Calculated properties

V$_4$C$_3$As in P6$_3$/mmc by r2SCAN meta-GGA -> bulk modulus 257 GPa
Pd$_5$B$_2$ in C2/c by r2SCAN meta-GGA -> unscreened plasma energy of free electrons 4.26 eV, least unscreened plasma energy over polarisations 3.90 eV, plasmonic quality −ε1/ε2 at 633 nm 0.28, sunlight absorbed by an opaque piece 38 %, daylight through a 10 nm film 25 %, width of hyperbolic range 0.00 eV
YZrNi$_2$ in Amm2 by r2SCAN meta-GGA -> states at the Fermi level 0.74 per eV per atom
Sn₂Cu₂Pr in P4/nmm by r2SCAN meta-GGA -> resistivity times mean free path along worst axis 24.7 ×10⁻¹⁶ Ω m²
KCdZnCl$_5$ in C2/c by r²SCAN+rVV10 (remark: has imaginary modes; without LO-TO splitting) -> highest zone-center phonon frequency 328 cm-1
BaMnO$_3$ (barium manganite) in P6$_3$mc by BLYP -> highest phonon at Γ with LO-TO splitting 632 cm⁻¹
3R-molybdenum diselenide, Fe replacing Mo, defect formation energy minimized over growth conditions by r²SCAN+rVV10 with HSE06 band edges -> formation energy with Fermi level at valence band top (charge +2) 1.44 eV, formation energy with Fermi level at valence band top (charge +1) 1.32 eV, formation energy with Fermi level at valence band top (charge 0) 1.65 eV, formation energy with Fermi level at valence band top (charge -1) 2.28 eV, formation energy with Fermi level at valence band top (charge -2) 3.35 eV, formation energy with Fermi level at valence band top (charge -3) 4.60 eV
InGa$_2$Sn in P4/mmm by r2SCAN meta-GGA -> plasma frequency 10.40 eV, rms Fermi velocity 14.8 ×10⁵ m/s, resistivity times mean free path 7.10 ×10⁻¹⁶ Ω m², lowest plasma frequency 10.37 eV, highest plasma frequency 10.44 eV, resistivity times mean free path along best axis 7.09 ×10⁻¹⁶ Ω m²
VCu in P4/nmm by r2SCAN meta-GGA -> density 7.53 g/cm³, energy above competing phases 73 meV/atom, cohesive energy 4.21 eV/atom, states at Fermi level 0.62 per eV per atom
sillenite-type Bi$_{12}$GeO$_{20}$ by r2SCAN meta-GGA -> density 9.10 g/cm³, energy above competing phases -19 meV/atom, cohesive energy 4.03 eV/atom; vs experiment: density 9.22 g/cm³
TlZnPdF$_6$ in Imma by r2SCAN meta-GGA -> mean Bader basin volume (Tl) 35.8 Å³, mean Bader basin volume (Zn) 8.4 Å³, mean Bader basin volume (Pd) 12.2 Å³, mean Bader basin volume (F) 14.6 Å³
La$_2$MoMnSi$_2$C in Cm by r2SCAN meta-GGA -> log moment slope with log volume 0.57, hydrostatic bulk modulus 65.4 GPa
RhAu$_7$ in Fm-3m by r2SCAN meta-GGA -> plasma frequency 4.87 eV, rms Fermi velocity 4.93 ×10⁵ m/s, resistivity times mean free path 11.8 ×10⁻¹⁶ Ω m²
V$_2$CrPd$_6$ in Fmmm by r2SCAN meta-GGA -> formation energy -0.25 eV/atom
CaScAgAu in F-43m by r2SCAN meta-GGA -> unscreened plasma energy of free electrons 5.62 eV, lowest plasmon 11.61 eV, plasmonic quality −ε1/ε2 at 633 nm 0.71, sunlight absorbed by an opaque piece 35 %, daylight through a 10 nm film 48 %, mean interband ε2 from 800 to 2500 nm 12
Ca$_4$TiRuO$_8$ in Cmmm by r²SCAN-L -> density of states within about 0.4 eV of the Fermi level 0.225 states/eV per atom, spin polarisation near the Fermi level -96.12 %, largest spin moment on one atom 1.365 μB